Crystal  Symmetry  Functional  Result
HoAl3  R-3m  r²SCAN  average Bader volume of Ho 17.0 Å3; average Bader volume of Al 19.6 Å3
Rb2KUS4  P2/m  r²SCAN+rVV10  average Bader volume of Rb 29.3 Å3; average Bader volume of K 20.2 Å3; average Bader volume of U 19.2 Å3; average Bader volume of S 34.7 Å3
usovite-type Ba2CaCoFe2F14  -  r²SCAN+U  average Bader volume of Ba 23.5 Å3; average Bader volume of Ca 11.3 Å3; average Bader volume of Co 9.3 Å3; average Bader volume of Fe 7.2 Å3; average Bader volume of F 13.6 Å3
YZrNi8B2  P6/mmm  r²SCAN  average Bader volume of Y 14.1 Å3; average Bader volume of Zr 13.2 Å3; average Bader volume of Ni 12.5 Å3; average Bader volume of B 7.5 Å3
MgZr2Au6  C2/m  r²SCAN  average Bader volume of Mg 5.7 Å3; average Bader volume of Zr 13.2 Å3; average Bader volume of Au 22.4 Å3
AgAlSeS  Cc  r²SCAN  average Bader volume of Ag 22.4 Å3; average Bader volume of Al 5.7 Å3; average Bader volume of Se 33.7 Å3; average Bader volume of S 29.5 Å3
C13H12N2O2  P2_1  r²SCAN+rVV10  average Bader volume of C 10.5 Å3; average Bader volume of H 6.2 Å3; average Bader volume of O 15.3 Å3; average Bader volume of N 9.8 Å3
Be3AlH9  Cc  r²SCAN  average Bader volume of Be 2.1 Å3; average Bader volume of Al 4.5 Å3; average Bader volume of H 11.0 Å3
CaAgO2  Cmme  r²SCAN  average Bader volume of Ag 15.8 Å3; average Bader volume of Ca 11.4 Å3; average Bader volume of O 13.0 Å3
Ga3Al2  P-1  r²SCAN  average Bader volume of Ga 18.9 Å3; average Bader volume of Al 14.1 Å3
Zr2Ni14Si3  R-3m  r²SCAN  average Bader volume of Zr 13.3 Å3; average Bader volume of Ni 11.7 Å3; average Bader volume of Si 10.5 Å3
CH8GaN  C2/c  r²SCAN+rVV10  average Bader volume of N 13.0 Å3; average Bader volume of H 8.1 Å3; average Bader volume of Ga 15.3 Å3; average Bader volume of C 9.8 Å3